[r²SCAN] Mo2Ni5Pt2 (C2/m): real part of the dielectric function at 633 nm = -4.5, absorptive part ε2 of the complex permittivity for 633 nm light = 47
[r²SCAN] Y4IrGe3 (Pmm2): real part of the dielectric function at 633 nm = -0.49, absorptive part ε2 of the complex permittivity for 633 nm light = 16
[r²SCAN] Lu6Ni2Sn (Immm): real part of the dielectric function at 633 nm = -1.4, absorptive part ε2 of the complex permittivity for 633 nm light = 19
[r²SCAN] SrAgZnSi2 (I-4m2): real part of the dielectric function at 633 nm = 4.9, absorptive part ε2 of the complex permittivity for 633 nm light = 16
[r²SCAN] Ta3V2B6 (Cmmm): absorptive part ε2 of the complex permittivity for 633 nm light = 21
[r²SCAN] TiCrMn2 (Fm-3m): real part of the dielectric function at 633 nm = -7.3, absorptive part ε2 of the complex permittivity for 633 nm light = 22
[r²SCAN] Y2AlS (Cmcm): real part of the dielectric function at 633 nm = -2.5, absorptive part ε2 of the complex permittivity for 633 nm light = 11
[r²SCAN] CsPdH2 (Cmcm): real part of the dielectric function at 633 nm = 3.4, absorptive part ε2 of the complex permittivity for 633 nm light = 0.93
[r²SCAN] V5Ga2C3 (R-3m): real part of the dielectric function at 633 nm = 6.4, absorptive part ε2 of the complex permittivity for 633 nm light = 19
[r²SCAN] Sr2Rh2Zn3 (C2/m): real part of the dielectric function at 633 nm = -5.1, absorptive part ε2 of the complex permittivity for 633 nm light = 12
[r²SCAN] LaNi5B2 (Immm): real part of the dielectric function at 633 nm = -6.4, absorptive part ε2 of the complex permittivity for 633 nm light = 25
[r²SCAN] Ca12Cu6In (Im-3): real part of the dielectric function at 633 nm = -7.5, absorptive part ε2 of the complex permittivity for 633 nm light = 12
[r²SCAN] Nb4Mo3Rh (Pmmm): real part of the dielectric function at 633 nm = -15, absorptive part ε2 of the complex permittivity for 633 nm light = 35
[r²SCAN] Ag5AsO6 (C2/m): real part of the dielectric function at 633 nm = 1.7, absorptive part ε2 of the complex permittivity for 633 nm light = 2.7
[r²SCAN+rVV10] BaZnAs2 (Cmcm): real part of the dielectric function at 633 nm = 7.4, absorptive part ε2 of the complex permittivity for 633 nm light = 5.3
[r²SCAN] Fe3InSn5 (P6/mmm): real part of the dielectric function at 633 nm = -3.5, absorptive part ε2 of the complex permittivity for 633 nm light = 28
[r²SCAN+U] Ba2NiReO6 (Fm-3m): real part of the dielectric function at 633 nm = 5.3, absorptive part ε2 of the complex permittivity for 633 nm light = 0.02
[r²SCAN] Y5Pd4Cu (P4/mmm): real part of the dielectric function at 633 nm = -6.4, absorptive part ε2 of the complex permittivity for 633 nm light = 8.0
[r²SCAN] Ba2PdAu (P4/mmm): real part of the dielectric function at 633 nm = 4.0, absorptive part ε2 of the complex permittivity for 633 nm light = 14
[r²SCAN+rVV10] SrHfBi2 (R-3m): real part of the dielectric function at 633 nm = 2.0, absorptive part ε2 of the complex permittivity for 633 nm light = 9.3
[r²SCAN] Ca2YSn9 (P4/mmm): real part of the dielectric function at 633 nm = -29, absorptive part ε2 of the complex permittivity for 633 nm light = 23
[r²SCAN] LaPtGa (Pnma): real part of the dielectric function at 633 nm = -1.3, absorptive part ε2 of the complex permittivity for 633 nm light = 13
[r²SCAN] Ca2Cu4AgGe3 (P-4m2): real part of the dielectric function at 633 nm = -9.6, absorptive part ε2 of the complex permittivity for 633 nm light = 11
[r²SCAN] Co4Ni3 (Immm): real part of the dielectric function at 633 nm = -8.5, absorptive part ε2 of the complex permittivity for 633 nm light = 21
[r²SCAN+rVV10] Au4GaBi5 (C2/m): real part of the dielectric function at 633 nm = -20, absorptive part ε2 of the complex permittivity for 633 nm light = 26
[r²SCAN] Nb6PtCu (Pm-3): real part of the dielectric function at 633 nm = -7.5, absorptive part ε2 of the complex permittivity for 633 nm light = 30
[r²SCAN] Sc6PdP2Se3 (C2/m): real part of the dielectric function at 633 nm = 3.7, absorptive part ε2 of the complex permittivity for 633 nm light = 5.8
[r²SCAN] Sc2NiSn2 (C2/m): real part of the dielectric function at 633 nm = 2.3, absorptive part ε2 of the complex permittivity for 633 nm light = 17
[r²SCAN] Y4As2PS (P2/m): real part of the dielectric function at 633 nm = 7.8, absorptive part ε2 of the complex permittivity for 633 nm light = 5.0
[r²SCAN] Ba2Au6GaBi (C2/m): real part of the dielectric function at 633 nm = -6.9, absorptive part ε2 of the complex permittivity for 633 nm light = 14
[r²SCAN] VCrZn4 (F-43m): real part of the dielectric function at 633 nm = 18, absorptive part ε2 of the complex permittivity for 633 nm light = 26
[r²SCAN] HfZr4N6 (Cmcm): real part of the dielectric function at 633 nm = 2.5, absorptive part ε2 of the complex permittivity for 633 nm light = 2.9